Computed values

[MS2] ZrScN2 [P4/mmm]: N(E) within ~0.4 eV of E_F = 0.203 states/eV per atom
[PBE] ordered Hf0.5Ti0.5Si2 [F222], neutral hafnium vacancy (V_Hf), 36-site supercell: N(E) within ~0.4 eV of E_F = 0.418 states/eV per atom
[PBEsol] NbTi3O8 [C2/m], +2.4% (100) biaxial strain (remark: doubtful: the average over energy may be far from the value at the Fermi level itself, and can even change the other way): N(E) within ~0.4 eV of E_F = 0.371 states/eV per atom
[PBE] G-phase Ta6Ni16Si7, germanium substituting for silicon (Ge_Si) (site 1 of 2), 1-in-7 replacement: N(E) within ~0.4 eV of E_F = 0.643 states/eV per atom
[AM05] ordered Sn0.2Ge0.1Si0.7 [Cm]: N(E) within ~0.4 eV of E_F = 0.094 states/eV per atom
[PBEsol] indium triphosphide [R-3m] (remark: doubtful): N(E) within ~0.4 eV of E_F = 0.141 states/eV per atom
[revTPSS] SrCaFe4As4 [Cmmm]: N(E) within ~0.4 eV of E_F = 0.641 states/eV per atom
[PBEsol] Sn2SiO4 [Fd-3m] (remark: doubtful): N(E) within ~0.4 eV of E_F = 0.169 states/eV per atom
[r2SCAN+rVV10] ReMo3O12 [Pm]: N(E) within ~0.4 eV of E_F = 0.094 states/eV per atom
[PBE] HfTi2N3 [P-3m1], Se substituting for N (next to 3 Hf and 3 Ti), 8.33% Se: N(E) within ~0.4 eV of E_F = 0.410 states/eV per atom
[r2SCAN+rVV10] ZrMoTe4 [P2_1/m], neutral zirconium vacancy (V_Zr), 24-site supercell: N(E) within ~0.4 eV of E_F = 0.471 states/eV per atom
[PBE] LiCa [P4/mmm]: N(E) within ~0.4 eV of E_F = 0.932 states/eV per atom
[r2SCAN] Mg5Al3 [Amm2]: N(E) within ~0.4 eV of E_F = 0.391 states/eV per atom
[LDA] Pd2GeSi [Pmc21]: N(E) within ~0.4 eV of E_F = 0.279 states/eV per atom
[LDA] LaPb3Te4 [Pm-3m] (remark: doubtful): N(E) within ~0.4 eV of E_F = 0.461 states/eV per atom, mixing enthalpy with respect to Fm-3m LaTe and Fm-3m PbTe = 42.05 meV per atom
[PBE] ordered FeSe0.5Te0.5 [P-6m2], chlorine substituting for selenium (Cl_Se), 1-in-8 replacement: N(E) within ~0.4 eV of E_F = 1.063 states/eV per atom, spin polarization around the Fermi energy = -46.85 %, total magnetic moment per cell = 36.71 μB, highest spin magnetic moment among all atomic sites = 2.444 μB